First-principles data

We ran DFT (r2SCAN) on Ti3Ni2Ir (space group Cmmm) and found that its distance to the convex hull is 36 meV atom⁻¹, its cohesive energy Ec is 5.66 eV/atom, its DOS(EF) is 0.66 per eV per atom, its γ_bare is 9.30 mJ/(mol K²), its theoretical density is 9.02 g/cm^3 and its DFT+SOC formation energy is -0.576 eV/atom.
We ran r²SCAN+rVV10 on glassy Sb–Te–Se (8 at.% Sb, 82 at.% Te and 10 at.% Se) (remark: a learned potential made the glass) and found that its phonon entropy at 300 K is 6.18 k_B per atom and its zero-point energy is 16.5 meV atom⁻¹.
We ran DFT (r2SCAN) on tetragonal SrPd4Ag2 intermetallic (space group I4/mmm, tetragonal) and found that its distance to the convex hull is 66 meV atom⁻¹, its cohesive energy Ec is 3.69 eV/atom, its DOS(EF) is 0.30 per eV per atom, its γ_bare is 5.04 mJ/(mol K²) and its theoretical density is 9.43 g/cm^3.
We ran PBEsol+DMFT on orthorhombic titanium silicide TiSi (space group Cmcm, orthorhombic) and found that its Sommerfeld coefficient γ is 1.826 mJ/(mol K²).
We ran PBEsol+DMFT on monoclinic RuNi2Cu3 intermetallic (space group Pm, monoclinic) and found that its Sommerfeld coefficient γ is 21.906 mJ/(mol K²).
We ran PBEsol+DMFT on triclinic cobalt palladium selenide Co2PdSe4 (space group P-1, triclinic) (P-1-ordered) and found that its Sommerfeld coefficient γ is 12.866 mJ/(mol K²).
When glassy Ge–Te–Se–S (19 at.% Ge, 12 at.% Te, 47 at.% Se and 22 at.% S) is calculated with r²SCAN+rVV10 (remark: a learned potential made the glass), the phonon entropy at 300 K is 4.79 k_B per atom and the zero-point energy is 30.4 meV atom⁻¹.
When half-Heusler ScPtBi is calculated with DFT (r2SCAN), the distance to the convex hull is 0.0 meV atom⁻¹, the cohesive energy Ec is 5.05 eV/atom, the DOS(EF) is 0.008 per eV per atom, the γ_bare is 0.054 mJ/(mol K²), the theoretical density is 10.92 g/cm^3 and the DFT+SOC formation energy is -0.994 eV/atom.
We ran PBEsol+DMFT on a (100)-oriented film of SrCo2Ga2 intermetallic (thickness of about 10 Å, with substitution of the outermost Ga by Al) and found that its Sommerfeld coefficient γ is 23.440 mJ/(mol K²).
We ran DFT (r2SCAN) on tetragonal manganese platinum selenide MnPt5Se (space group P4/mmm, tetragonal) and found that its distance to the convex hull is 144 meV atom⁻¹, its cohesive energy Ec is 5.16 eV/atom, its DOS(EF) is 0.35 per eV per atom, its γ_bare is 5.74 mJ/(mol K²), its theoretical density is 16.2 g/cm^3 and its DFT+SOC formation energy is -0.237 eV/atom.
When rhombohedral BaSrNiZn intermetallic (space group R3m, rhombohedral) is calculated with r²SCAN+rVV10, the distance to the convex hull is 35 meV atom⁻¹, the cohesive energy Ec is 2.79 eV/atom, the DOS(EF) is 0.54 per eV per atom, the γ_bare is 5.12 mJ/(mol K²) and the theoretical density is 4.43 g/cm^3.
When tetragonal MnPt2Au intermetallic (space group P4/mmm, tetragonal) is calculated with DFT (r2SCAN), the distance to the convex hull is 38 meV atom⁻¹, the cohesive energy Ec is 4.91 eV/atom, the DOS(EF) is 0.40 per eV per atom, the γ_bare is 3.76 mJ/(mol K²), the theoretical density is 17.13 g/cm^3 and the DFT+SOC formation energy is -0.403 eV/atom.
We ran PBEsol+DMFT on hexagonal CrRu3 intermetallic (space group P63/mmc, hexagonal) and found that its Sommerfeld coefficient γ is 12.224 mJ/(mol K²).
We ran PBEsol+DMFT on trigonal Ir2Ni intermetallic (space group P-3m1, trigonal) (+2% uniaxial deformation along [11-20]) and found that its Sommerfeld coefficient γ is 10.755 mJ/(mol K²).
When orthorhombic Ca2Co4B4ON (space group Cmmm, orthorhombic) is calculated with PBEsol+DMFT, the Sommerfeld coefficient γ is 21.71 mJ/(mol K²).
When tetragonal Pd5Cu2In intermetallic (space group I4/mmm, tetragonal) is calculated with DFT (r2SCAN), the distance to the convex hull is 59 meV atom⁻¹, the cohesive energy Ec is 4.09 eV/atom, the DOS(EF) is 0.54 per eV per atom, the γ_bare is 10.16 mJ/(mol K²) and the theoretical density is 10.93 g/cm^3.
We ran r²SCAN+rVV10 on an amorphous solid of 10.0% Ga, 25.0% Ge, 65.0% Se by atoms (remark: a learned potential made the glass) and found that its phonon entropy at 300 K is 4.73 k_B per atom and its zero-point energy is 28.5 meV atom⁻¹.
We ran DFT (r2SCAN) on tetragonal Nb5PdAu4 intermetallic (space group P4/mmm, tetragonal) and found that its distance to the convex hull is 68 meV atom⁻¹, its cohesive energy Ec is 5.16 eV/atom, its DOS(EF) is 0.73 per eV per atom, its γ_bare is 17.2 mJ/(mol K²), its theoretical density is 13.19 g/cm^3 and its DFT+SOC formation energy is -0.201 eV/atom.
When tetragonal Mg5In4 intermetallic (space group I4/mmm, tetragonal) is calculated with DFT (r2SCAN), the distance to the convex hull is 38 meV atom⁻¹, the cohesive energy Ec is 2.11 eV/atom, the DOS(EF) is 0.39 per eV per atom, the γ_bare is 8.28 mJ/(mol K²) and the theoretical density is 4.68 g/cm^3.
In the lab, TiO (NaCl structure, Fm-3m) shows a density of 4.93 g/cm³ (about 16% of lattice sites vacant). We ran r²SCAN+U on monoclinic titanium oxide TiO (space group Pm, monoclinic) and found that its distance to the convex hull is 64 meV atom⁻¹, its DOS(EF) is 0.08 per eV per atom, its γ_bare is 0.36 mJ/(mol K²) and its theoretical density is 5.00 g/cm^3.
We ran first-order quasi-harmonic phonons in HSE06 (with r²SCAN's k-mesh correction) on tetragonal Al2AsP (space group P-4m2, tetragonal) and found that its Reuss bulk modulus BR at 300 K (HSE06) is 81.4 GPa, its αL (directional avg., 300 K, HSE06) is 3.7 ppm/°C, its average Grüneisen parameter at 300 K (HSE06) is 0.55, its constant-pressure heat capacity Cp at 300 K (HSE06) is 85.2 J/(mol K), its (∂P/∂T)_V at 300 K (HSE06) is 0.90 MPa/K and its HSE06 volume at 300 K including vibrational effects is 21.81 Å3/atom.
We ran DFT (r2SCAN) on Pd5CuZn6 (space group Cmmm) and found that its distance to the convex hull is 14 meV atom⁻¹, its cohesive energy Ec is 3.27 eV/atom, its DOS(EF) is 0.23 per eV per atom, its γ_bare is 6.6 mJ/(mol K²) and its theoretical density is 9.95 g/cm^3.
We ran r²SCAN+U on Fe2Sn(PO4)3 (space group R-3c) (remark: Force constants that were fitted to randomly displaced supercells do give a clearly imaginary mode, which these waves may have missed) and found that its CV at 50 K is 54 J/(mol K), its CV at 100 K is 131 J/(mol K), its CV at 200 K is 238 J/(mol K), its CV at 298 K is 302 J/(mol K), its CV at 600 K is 391 J/(mol K) and its CV at 1000 K is 425 J/(mol K).
We ran PBEsol+DMFT on trigonal Ru4IrCo intermetallic (space group P3m1, trigonal) (under uniaxial strain of -2.4% in the [11-20] direction, other dimensions fixed) and found that its Sommerfeld coefficient γ is 22.524 mJ/(mol K²).
When orthorhombic MgTiZnGa intermetallic (space group Pmmm, orthorhombic) is calculated with PBEsol+DMFT, the Sommerfeld coefficient γ is 5.480 mJ/(mol K²).
When melt-quenched amorphous Co–Nb (86 at.% Co and 14 at.% Nb) is calculated with DFT (r2SCAN) (remark: a learned potential made the glass; some cells are partly ordered), the phonon entropy at 300 K is 3.68 k_B per atom and the zero-point energy is 35.1 meV atom⁻¹.
We ran DFT (r2SCAN) on Zr2TiIr3 (space group Immm) and found that its distance to the convex hull is 0.0 meV atom⁻¹, its cohesive energy Ec is 7.24 eV/atom, its DOS(EF) is 0.31 per eV per atom, its γ_bare is 4.44 mJ/(mol K²), its theoretical density is 13.01 g/cm^3 and its DFT+SOC formation energy is -0.990 eV/atom.
When tetragonal europium cobalt germanide EuCoGe3 (space group I4mm, tetragonal) is calculated with DFT (r2SCAN), the distance to the convex hull is 0.0 meV atom⁻¹, the cohesive energy Ec is 4.16 eV/atom, the DOS(EF) is 0.52 per eV per atom, the γ_bare is 6.10 mJ/(mol K²) and the theoretical density is 7.88 g/cm^3.
When tetragonal titanium manganese ruthenium boride Ti9Mn2Ru18B8 (space group P4/mbm, tetragonal) is calculated with DFT (r2SCAN), the distance to the convex hull is 1 meV atom⁻¹, the cohesive energy Ec is 6.35 eV/atom, the DOS(EF) is 0.38 per eV per atom, the γ_bare is 32.9 mJ/(mol K²) and the theoretical density is 8.86 g/cm^3.
When glassy Si0.543C0.298N0.16:H (6 at.% H, mass density 2.191 g cm⁻³) is calculated with r²SCAN+rVV10 (remark: a learned potential made the glass), the phonon entropy at 300 K is 1.44 k_B per atom and the zero-point energy is 101 meV atom⁻¹.
We ran r²SCAN+rVV10 on cubic InSnBi intermetallic (space group F-43m, cubic) and found that its distance to the convex hull is 178 meV atom⁻¹, its cohesive energy Ec is 2.73 eV/atom, its DOS(EF) is 0.37 per eV per atom, its γ_bare is 2.61 mJ/(mol K²), its theoretical density is 7.43 g/cm^3 and its DFT+SOC formation energy is 0.140 eV/atom.
When tetragonal Pt8Al intermetallic (space group I4/mmm, tetragonal) is calculated with DFT (r2SCAN), the distance to the convex hull is 0.0 meV atom⁻¹, the cohesive energy Ec is 5.79 eV/atom, the DOS(EF) is 0.96 per eV per atom, the γ_bare is 20.34 mJ/(mol K²), the theoretical density is 19.49 g/cm^3 and the DFT+SOC formation energy is -0.327 eV/atom.